DFT results

MnRh5Cu2 (I4/mmm) was studied in r2SCAN (remark: metallic, and in good metals electrons carry most of the heat), where its B/G equals 2.27, its v_l equals 5.61 km/s, its v_t equals 2.95 km/s, its mean sound velocity v_m equals 3.30 km/s, its T_D equals 416 K and its minimum lattice thermal conductivity equals 1.1 W m⁻¹ K⁻¹.
BaTaSe3 (P6_3/mmc, No. 194) was studied in r²SCAN+rVV10 (remark: metallic, and in good metals electrons carry most of the heat), where its B/G equals 4.27, its v_l equals 3.13 km/s, its v_t equals 1.32 km/s, its mean sound velocity v_m equals 1.50 km/s, its T_D equals 150 K and its minimum lattice thermal conductivity equals 0.37 W m⁻¹ K⁻¹.
Sc2PtCuGa4 (Amm2, No. 38) was studied in r2SCAN (remark: metallic, and in good metals electrons carry most of the heat), where its B/G equals 1.79, its v_l equals 5.13 km/s, its v_t equals 2.90 km/s, its mean sound velocity v_m equals 3.23 km/s, its T_D equals 379 K and its minimum lattice thermal conductivity equals 0.95 W m⁻¹ K⁻¹.
ZrNb3Ga2C2 (P3m1, No. 156) was studied in r2SCAN (remark: metallic, and in good metals electrons carry most of the heat), where its B/G equals 1.63, its v_l equals 6.57 km/s, its v_t equals 3.82 km/s, its mean sound velocity v_m equals 4.24 km/s, its T_D equals 512 K and its minimum lattice thermal conductivity equals 1.3 W m⁻¹ K⁻¹.
K2Zr(NH2)6 (R-3c, No. 167) was studied in r2SCAN, where its B/G equals 2.19, its v_l equals 4.21 km/s, its v_t equals 2.24 km/s, its mean sound velocity v_m equals 2.50 km/s, its T_D equals 352 K and its minimum lattice thermal conductivity equals 1.1 W m⁻¹ K⁻¹.
La6P2OSe3 (C2/m) was studied in r²SCAN+rVV10 (remark: metallic, and in good metals electrons carry most of the heat), where its B/G equals 1.76, its v_l equals 4.78 km/s, its v_t equals 2.72 km/s, its mean sound velocity v_m equals 3.02 km/s, its T_D equals 304 K and its minimum lattice thermal conductivity equals 0.65 W m⁻¹ K⁻¹.
Within r²SCAN+U, Ca2MnPtO6 (C2/m, No. 12) is found to have a B/G of 4.04, a v_l of 6.16 km/s, a v_t of 2.66 km/s, a mean sound velocity v_m of 3.00 km/s, a T_D of 401 K and a minimum lattice thermal conductivity of 1.3 W m⁻¹ K⁻¹.
Within r2SCAN, BaCu2O4 (I4_1/a, No. 88) is found to have a B/G of 3.63, a v_l of 5.18 km/s, a v_t of 2.33 km/s, a mean sound velocity v_m of 2.62 km/s, a T_D of 330 K and a minimum lattice thermal conductivity of 0.98 W m⁻¹ K⁻¹.
Zr5Si2P2 (Cmce, No. 64) was studied in r2SCAN (remark: metallic, and in good metals electrons carry most of the heat), where its B/G equals 2.67, its v_l equals 6.11 km/s, its v_t equals 3.05 km/s, its mean sound velocity v_m equals 3.43 km/s, its T_D equals 387 K and its minimum lattice thermal conductivity equals 0.98 W m⁻¹ K⁻¹.
C4H10CaN2O5 (P-1, No. 2) was studied in r²SCAN+rVV10, where its B/G equals 2.09, its v_l equals 4.83 km/s, its v_t equals 2.61 km/s, its mean sound velocity v_m equals 2.91 km/s, its T_D equals 428 K and its minimum lattice thermal conductivity equals 1.4 W m⁻¹ K⁻¹.
Within r2SCAN, HfFeCoSn (F-43m, No. 216) (remark: metallic, and in good metals electrons carry most of the heat) is found to have a B/G of 1.61, a v_l of 4.93 km/s, a v_t of 2.87 km/s, a mean sound velocity v_m of 3.18 km/s, a T_D of 383 K and a minimum lattice thermal conductivity of 0.97 W m⁻¹ K⁻¹.
Ba2Ca5 (R-3m, No. 166) was studied in r2SCAN (remark: metallic, and in good metals electrons carry most of the heat), where its B/G equals 1.73, its v_l equals 3.23 km/s, its v_t equals 1.85 km/s, its mean sound velocity v_m equals 2.05 km/s, its T_D equals 168 K and its minimum lattice thermal conductivity equals 0.29 W m⁻¹ K⁻¹.
Na9U3Si4O20F2 (P2/m) was studied in r²SCAN+U, where its B/G equals 1.95, its v_l equals 5.14 km/s, its v_t equals 2.83 km/s, its mean sound velocity v_m equals 3.16 km/s, its T_D equals 396 K and its minimum lattice thermal conductivity equals 1.1 W m⁻¹ K⁻¹.
Within r2SCAN, Zr3O3N2 (Cmc21) is found to have a B/G of 2.56, a v_l of 7.43 km/s, a v_t of 3.77 km/s, a mean sound velocity v_m of 4.22 km/s, a T_D of 517 K and a minimum lattice thermal conductivity of 1.4 W m⁻¹ K⁻¹.
C9H4Cl3IO (P-1, No. 2) was studied in r²SCAN+rVV10, where its B/G equals 2.16, its v_l equals 2.83 km/s, its v_t equals 1.51 km/s, its mean sound velocity v_m equals 1.69 km/s, its T_D equals 205 K and its minimum lattice thermal conductivity equals 0.54 W m⁻¹ K⁻¹.
Ca2RuIrO6 (C2/m) was studied in r2SCAN, where its B/G equals 2.03, its v_l equals 6.49 km/s, its v_t equals 3.54 km/s, its mean sound velocity v_m equals 3.95 km/s, its T_D equals 525 K and its minimum lattice thermal conductivity equals 1.5 W m⁻¹ K⁻¹.
Within r2SCAN, CuGe2P3 (Cc, No. 9) is found to have a B/G of 1.52, a v_l of 6.23 km/s, a v_t of 3.68 km/s, a mean sound velocity v_m of 4.08 km/s, a T_D of 454 K and a minimum lattice thermal conductivity of 1.1 W m⁻¹ K⁻¹. As measured, CuGe2P3 (sphalerite, F-43m) has a Debye temperature of 710 K (calorimetric, high-temperature limit, approximate, from heat capacity at 180-550 K, heat flow calorimetry).
YMgAgZn (F-43m, No. 216) was studied in r2SCAN (remark: metallic, and in good metals electrons carry most of the heat), where its B/G equals 2.27, its v_l equals 4.33 km/s, its v_t equals 2.28 km/s, its mean sound velocity v_m equals 2.55 km/s, its T_D equals 279 K and its minimum lattice thermal conductivity equals 0.66 W m⁻¹ K⁻¹.
Sc4AgAu3 (R-3m, No. 166) was studied in r2SCAN (remark: metallic, and in good metals electrons carry most of the heat), where its B/G equals 2.72, its v_l equals 4.15 km/s, its v_t equals 2.06 km/s, its mean sound velocity v_m equals 2.32 km/s, its T_D equals 256 K and its minimum lattice thermal conductivity equals 0.64 W m⁻¹ K⁻¹.
Within r2SCAN, Y(SeO3)F (P-1, No. 2) is found to have a B/G of 1.51, a v_l of 4.17 km/s, a v_t of 2.48 km/s, a mean sound velocity v_m of 2.74 km/s, a T_D of 322 K and a minimum lattice thermal conductivity of 0.79 W m⁻¹ K⁻¹.
BaAu2Zn3 (C2/m, No. 12) was studied in r2SCAN (remark: metallic, and in good metals electrons carry most of the heat), where its B/G equals 4.03, its v_l equals 2.94 km/s, its v_t equals 1.27 km/s, its mean sound velocity v_m equals 1.43 km/s, its T_D equals 153 K and its minimum lattice thermal conductivity equals 0.39 W m⁻¹ K⁻¹.
Within r2SCAN, Mo6GaGe (Pm-3, No. 200) (remark: metallic, and in good metals electrons carry most of the heat) is found to have a B/G of 1.91, a v_l of 6.53 km/s, a v_t of 3.63 km/s, a mean sound velocity v_m of 4.04 km/s, a T_D of 487 K and a minimum lattice thermal conductivity of 1.3 W m⁻¹ K⁻¹.
Ba2CaB18 (P4/mmm, No. 123) was studied in r2SCAN (remark: metallic, and in good metals electrons carry most of the heat), where its B/G equals 1.26, its v_l equals 9.14 km/s, its v_t equals 5.67 km/s, its mean sound velocity v_m equals 6.25 km/s, its T_D equals 842 K and its minimum lattice thermal conductivity equals 2.3 W m⁻¹ K⁻¹.
Within r2SCAN, Zn3In2O6 (P1) is found to have a B/G of 3.23, a v_l of 5.77 km/s, a v_t of 2.70 km/s, a mean sound velocity v_m of 3.04 km/s, a T_D of 389 K and a minimum lattice thermal conductivity of 1.1 W m⁻¹ K⁻¹.
Ni2Sc3B2N3 (I4/mmm, No. 139) was studied in r2SCAN (remark: metallic, and in good metals electrons carry most of the heat), where its B/G equals 1.72, its v_l equals 8.67 km/s, its v_t equals 4.96 km/s, its mean sound velocity v_m equals 5.51 km/s, its T_D equals 753 K and its minimum lattice thermal conductivity equals 2.2 W m⁻¹ K⁻¹.
La3Cu4Zn4 (Immm, No. 71) was studied in r2SCAN (remark: metallic, and in good metals electrons carry most of the heat), where its B/G equals 5.83, its v_l equals 3.55 km/s, its v_t equals 1.33 km/s, its mean sound velocity v_m equals 1.51 km/s, its T_D equals 165 K and its minimum lattice thermal conductivity equals 0.47 W m⁻¹ K⁻¹.
K2MgCr2O8·2H2O (P-1) was studied in r2SCAN, where its B/G equals 2.05, its v_l equals 5.11 km/s, its v_t equals 2.78 km/s, its mean sound velocity v_m equals 3.10 km/s, its T_D equals 401 K and its minimum lattice thermal conductivity equals 1.1 W m⁻¹ K⁻¹.
Within r2SCAN, ScAgGa (P-6m2) (remark: metallic, and in good metals electrons carry most of the heat) is found to have a B/G of 1.86, a v_l of 4.87 km/s, a v_t of 2.72 km/s, a mean sound velocity v_m of 3.03 km/s, a T_D of 342 K and a minimum lattice thermal conductivity of 0.82 W m⁻¹ K⁻¹.
tetradymite (Bi14Te13S8) was studied in r²SCAN+rVV10, where its B/G equals 1.67, its v_l equals 2.71 km/s, its v_t equals 1.56 km/s, its mean sound velocity v_m equals 1.74 km/s, its T_D equals 163 K and its minimum lattice thermal conductivity equals 0.32 W m⁻¹ K⁻¹.
NdBe13 (Fm-3c, No. 226) was studied in r2SCAN (remark: metallic, and in good metals electrons carry most of the heat), where its B/G equals 0.87, its v_l equals 9.42 km/s, its v_t equals 6.34 km/s, its mean sound velocity v_m equals 6.93 km/s, its T_D equals 964 K and its minimum lattice thermal conductivity equals 2.7 W m⁻¹ K⁻¹.
ordered Hf0.5Zr0.5O2 (P2_1/c, No. 14) was studied in r2SCAN, where its B/G equals 2.12, its v_l equals 7.02 km/s, its v_t equals 3.78 km/s, its mean sound velocity v_m equals 4.22 km/s, its T_D equals 538 K and its minimum lattice thermal conductivity equals 1.5 W m⁻¹ K⁻¹.
Within r2SCAN, YSc3S4 (Cmmm) (remark: metallic, and in good metals electrons carry most of the heat) is found to have a B/G of 1.85, a v_l of 6.75 km/s, a v_t of 3.78 km/s, a mean sound velocity v_m of 4.21 km/s, a T_D of 473 K and a minimum lattice thermal conductivity of 1.1 W m⁻¹ K⁻¹.